Simulation summary

Compound & Space group & System & Theory & Result \\
\hline
Na$_2$LiCuTe$_2$ & Ibam, #72 & - & r²SCAN & formation energy -0.88 eV/atom \\
SbI$_2$F$_6$ & P-1, #2 & 121Sb Mössbauer resonance & r²SCAN+rVV10 & isomer shift at Sb nuclei (InSb standard) 9.88 mm/s; eQV_zz(Sb) -1.02 mm/s; electric field gradient V$_{zz}$ at Sb 2.33 ×10²¹ V/m²; EFG asymmetry (Sb) 0.68 \\
RbSiH & P21/m & - & r²SCAN+rVV10 & shortest Si–H bond length 1.54 Å; shortest Rb–H bond length 2.71 Å \\
ordered ZnTe$_{0.25}$S$_{0.25}$Se$_{0.5}$ & P1, #1 & - & PET-OMat-S (machine-learned potential) & transverse sound velocity v$_t$ of the polycrystalline aggregate 2.269 km s⁻¹; Debye temperature from elastic wave velocities 260.8 K \\